DFT results

DFT-r2SCAN predicts that Sr5Pt2Pb (I4/mcm, #140) has a mass density of 6.50 g/cm3, an energy above the convex hull of competing phases of -6 meV per atom, an E_coh per atom of 3.67 eV atom⁻¹ and a DOS at the Fermi level of 0.52 per eV per atom. DFT-r2SCAN gives Cs2HBr (R-3m, #166) a cell volume per atom of 40.7 Å³/atom. DFT-r2SCAN predicts that KPdH4 (P4/mmm, #123) has a mass density of 3.78 g/cm3, an energy above the convex hull of competing phases of 43 meV per atom, an E_coh per atom of 2.58 eV atom⁻¹ and a DOS at the Fermi level of 0.06 per eV per atom. r2SCAN+rVV10 predicts that potassium hexafluoroprotactinate(V) (Cmme, #67) has a magnetization M of 0.00 μB per atom. DFT-r2SCAN gives Cs2BiGaI6 (Fm-3m, #225) a magnetization M of 0.00 μB per atom. DFT-r2SCAN predicts that Li5Be2Cd3P5 (P1, #1) (spin polarization neglected) has a mass density of 3.56 g/cm3 and an E_coh per atom of 2.91 eV atom⁻¹. r2SCAN+U predicts that Na3Fe2O5 (P-1) has a magnetization M of 0.00 μB per atom. DFT-PBE predicts that Zn3CdS2Se2 (Pm, #6) has a bulk modulus B of 58 GPa.